DFT results

With r²SCAN+U+rVV10, we obtain for Sr2CuO2I2 (I4/mmm, no. 139) a Vzz(Sr) of 0.63 ×10²¹ V/m², a (Vxx − Vyy)/Vzz at the Sr site of 0.00, a magnitude of the Sr quadrupole coupling constant of 4.65 MHz, a highest Sr NQR frequency of 0.775 MHz, a Vzz(Cu) of -10.5 ×10²¹ V/m² and a (Vxx − Vyy)/Vzz at the Cu site of 0.00.
With r²SCAN+U, we obtain for NaNi2(SeO4)2(OH)·H2O (Cm, no. 8) an average Bader volume of Na of 8.8 Å^3, an average Bader volume of Ni of 8.9 Å^3, an average Bader volume of H of 1.4 Å^3, an average Bader volume of Se of 8.1 Å^3 and an average Bader volume of O of 14.2 Å^3.